orthorhombic lanthanum ditelluride (LaTe$_2$) (Pma2, no. 28) | r2SCAN+rVV10 | onset of interband transitions 0.48 eV | opaque-surface solar absorptance α$_{sol}$ 56 % | VLT (10 nm film) 53 % | spectral extent of optical hyperbolicity 0.00 eV | mean imaginary dielectric constant ε₂ due to interband transitions at wavelengths of 800 to 2500 nm 25
orthorhombic CuPtSbS$_2$ (Cmc2$_1$, no. 36) | r2SCAN meta-GGA | onset of interband transitions 0.46 eV | opaque-surface solar absorptance α$_{sol}$ 56 % | VLT (10 nm film) 34 % | spectral extent of optical hyperbolicity 0.00 eV | mean imaginary dielectric constant ε₂ due to interband transitions at wavelengths of 800 to 2500 nm 14
tetragonal Ag$_6$GeO$_4$(SeO$_4$) (I4$_1$/amd, no. 141) | r2SCAN meta-GGA | onset of interband transitions 1.24 eV | opaque-surface solar absorptance α$_{sol}$ 81 % | VLT (10 nm film) 77 % | spectral extent of optical hyperbolicity 0.00 eV | mean imaginary dielectric constant ε₂ due to interband transitions at wavelengths of 800 to 2500 nm 0.60
LaBeH5 (Imm2) | r2SCAN meta-GGA | onset of interband transitions 1.42 eV | opaque-surface solar absorptance α$_{sol}$ 78 % | VLT (10 nm film) 73 % | spectral extent of optical hyperbolicity 0.00 eV | mean imaginary dielectric constant ε₂ due to interband transitions at wavelengths of 800 to 2500 nm 0.50
tetragonal ScV$_2$O$_4$ (I4$_1$/amd, no. 141) | r2SCAN+U | onset of interband transitions 2.73 eV | opaque-surface solar absorptance α$_{sol}$ 83 % | VLT (10 nm film) 93 % | spectral extent of optical hyperbolicity 0.53 eV | mean imaginary dielectric constant ε₂ due to interband transitions at wavelengths of 800 to 2500 nm 0.18
Tl2Ra3O6 (I4/mmm) | r2SCAN meta-GGA | onset of interband transitions 0.91 eV | opaque-surface solar absorptance α$_{sol}$ 83 % | VLT (10 nm film) 76 % | spectral extent of optical hyperbolicity 0.05 eV | mean imaginary dielectric constant ε₂ due to interband transitions at wavelengths of 800 to 2500 nm 1.4